| Compound | Symmetry | Functional | Conventional cell volume [Å³] | Number of atoms in the cell | Volume per atom [Å³] |
|---|---|---|---|---|---|
| strontium metaniobate (SrNb<sub>2</sub>O<sub>6</sub>) | No. 60 | PBEsol | 477.3 | 36 | 13.26 |